{"compound": "Mg2ZrAu", "space_group": "Pnma", "method": "r²SCAN", "unit cell volume [Å³]": 333.1, "number of atoms in the cell": 16}